Simulation summary

formula  symmetry  case  method  remark  result  lab value
ScTiSi  I4/mmm  -  r2SCAN  -  bulk elastic modulus 102 GPa  -
spinel CuRh2Se4  -  (310) surface  r2SCAN  -  surface energy 0.8 J/m^2  -
tetragonal hafnium silicate  I-4m2, No. 119  -  revTPSS  -  calculated electronic band gap 4.1 eV  HfSiO4 (amorphous): band gap = 6.0 eV
CaY2Zn2  Cmcm  -  r2SCAN  -  position of the reflectivity dip 500 nm; R_min at the reflectivity dip 48 %  -
orthorhombic CaCd3O4  Cmmm, No. 65  -  HSE06  -  calculated direct band gap 1.63 eV; calculated Eg (with SOC) 1.62 eV  -
cubic HfAuCu4  F-43m, No. 216  -  WC  -  volume 13 Å³ per atom  -
Ti2Ru3Sn  P4/mmm  -  r2SCAN  -  ε2^inter(3 eV) 30; ε2^inter(5 eV) 14  -
NiAs-type AlAs  P63/mmc  at 300 K  r2SCAN  -  frequency ω at which the normalized cumulative κL reaches 50% 96 1/cm; frequency ω at which the normalized cumulative κL reaches 90% 219 1/cm  -
C-type indium metaphosphate  Cc, No. 9  -  HSE06  -  calculated electronic band gap 6.7 eV  InP3O9 (phase not stated): band gap = 5.6 eV
trigonal EuTc2O8  P-3m1, No. 164  -  r2SCAN+rVV10  -  lightness (L*) 47; a* coordinate in CIELAB color space -6; b* coordinate in CIELAB colour space 4; CIELAB chroma C* 7  -
monoclinic Ga2TeS2  Cc, No. 9  -  r2SCAN+rVV10  -  electron effective mass at 12° from c* 0.25 m₀; electron effective mass me* along the b direction 0.32 m₀; electron effective mass at 12° from the a axis 0.39 m₀  -
monoclinic ordered SrCuCrTe0.5S2.5  Pm, No. 6  -  HSE06  doubtful  harmonic mean of the directional hole effective masses 1.049 m₀  -
hexagonal lanthanum oxide  -  point defect N(O)  r2SCAN  N_O(+4) may not be converged; the host may rearrange around N_O(+2)  transition level (4+/2+) above Ev 0.88 eV  -
triclinic Ca2Al(OH)6I·2H2O  P1, No. 1  -  r2SCAN+rVV10  -  calculated direct band gap 4.81 eV; calculated Eg (with SOC) 4.52 eV  -
Sr2CoTaO6  Fm-3m  La on Sr's site  HSE06  further charges may be stable  donor level (1+/0) above Ev 2.99 eV; donor level (1+/0) below Ec 0.99 eV  -
GaNbO4  F-43m  -  MACE-MPA-0 (machine-learned potential)  -  G_VRH 16.20 GPa; Hill-averaged Young's modulus 45.44 GPa; single-crystal elastic constant C11 90.50 GPa; single-crystal elastic constant C12 71.01 GPa; single-crystal elastic constant C44 22.79 GPa; VRH Poisson's ratio 0.402  -
zincite (zinc oxide)  -  (Ga(Zn) + Ag(Zn)) complex  HSE06  shallow levels aren't counted  q_max (most positive stable charge) 1 e; lowest charge at which the defect is stable 0 e  -
melt-quenched amorphous Sb49Ge19S32  -  -  r2SCAN+rVV10  a learned potential made the glass; this method failed its lab check; its conductivities tend to be low  κ at 300 K in the Allen-Feldman model 0.162 W/(m K); heat diffusivity at 300 K 0.118 mm²/s  -
tetragonal ordered Cd0.2Zn0.8O  I-4m2, No. 119  (1110) surface, outermost layer CdZn4O5, subsurface CdZn4O5, from the bulk band edges  HSE06  -  surface ionization potential (IP) 6.7 eV  -
tetragonal K4UO2(PO4)2  P4_2/nmc, No. 137  -  r2SCAN shifted to the HSE06 gap  -  refractive index n (λ → ∞) 1.62; high-frequency dielectric constant 2.63; refractive index at a wavelength of 589 nm 1.64; static electronic birefringence 0.043; double refraction for 589 nm light 0.036; Abbe number 40  -
alpha-pentalithium aluminate  -  point defect Fe(Li), Wyckoff position 8c at (0.17, 0.62, 0.61), growth conditions giving the defect its lowest formation energy  r2SCAN with HSE06 band edges  -  defect formation enthalpy with the Fermi energy at midgap 1.30 eV  -
tetragonal PdTaBO6  P4_2/m, No. 84  -  r2SCAN  -  total magnetic moment per atom 0.0 μB per atom  -
Fm-3m Ni(100) on P21 HfZrO4(001) [ferroelectric hafnia (100)]  -  -  r2SCAN+rVV10  this method failed a lab check: work of separation  work of separation 2.01 J/m^2  -
tetragonal ScAu2Sb  P4/mmm, No. 123  -  PBEsol  -  lowest optical phonon frequency at Γ (imaginary shown as negative) 26.50 1/cm  -